First-principles data

According to r2SCAN, Na3Ti2Si2O8(PO4) in Cc has a total magnetic moment of 0.00 μB per formula unit. At the r2SCAN level, CoAl2 in Fd-3m shows a total magnetic moment of 0.00 μB per formula unit. According to SOGGA, VAu3 in Pm-3m (remark: other calculations of this phase find no net moment) has a total magnetic moment of 3.40 μB per formula unit. According to r2SCAN, Zn2Si2SbP3 in C2 has a total magnetic moment of 0.00 μB per formula unit. According to r2SCAN, Cs2NaInCl6 in Fm-3m has a total magnetic moment of 0.00 μB per formula unit. According to r2SCAN, AgHg2GaTe4 in P-4m2 has a total magnetic moment of 0.00 μB per formula unit. At the r2SCAN level, HfTi2Ga in Cmcm shows a total magnetic moment of 0.00 μB per formula unit. At the r2SCAN level, KCr3Ir2S8 in C2/m (remark: the magnetic order is undecided) shows a total magnetic moment of 9.00 μB per formula unit. At the r2SCAN level, Ce2PH2Cl in P-3m1 shows a total magnetic moment of 2.00 μB per formula unit. According to rev-vdW-DF2, SCl8 in Cm has a total magnetic moment of 0.00 μB per formula unit. According to r2SCAN, Zn4TeSe3 in I-42m has a total magnetic moment of 0.00 μB per formula unit. At the r2SCAN level, Sr3MoTe5 in P6_3/mcm shows a total magnetic moment of 0.00 μB per formula unit.